First-principles data

1. InAsS3 (Cmc2_1, No. 36), interstitial H (H_i), growth conditions giving the lowest defect formation energy: r²SCAN+rVV10 with HSE06 band edges formation energy with Fermi level in mid gap 0.88 eV
2. La2CrRh3As4 (P-4m2, No. 115): r2SCAN mean Bader charge (La) 1.58 e, mean Bader charge (Cr) 0.76 e, mean Bader charge (Rh) -0.58 e, mean Bader charge (As) -0.55 e
3. NiSi/GaP(110) interface: r2SCAN interface energy 1.41 J/m²
4. HfTi7N8 (Fm-3m), neutral Ti vacancy, site 24d at 0 0.25 0.25, Ti-rich: r2SCAN unrelaxed formation energy 3.66 eV, change of net moment 0.0 μB